crystal	space group	system	theory	remark	result
GeBi2Sb2S7	P-3m1	-	DFT (LDA)	without LO-TO splitting	highest zone-center phonon 281 cm-1
CeCo12B6	R-3m	-	DFT-r2SCAN	-	mean Bader basin volume (Ce) 18.3 Å³; mean Bader basin volume (Co) 10.2 Å³; mean Bader basin volume (B) 7.7 Å³
Ba2MgB6O12	R-3	at T = 600 K	DFT-r2SCAN	-	cubic forces at classical thermal displacements percent of harmonic 19
Al2Sn2S5	Pna2_1	-	DFT-r2SCAN	-	electron Frohlich coupling 2.13; electron polaron binding 56 meV; hole Frohlich coupling 1.96; hole polaron binding 52 meV; hole polaron mass 0.99 m_e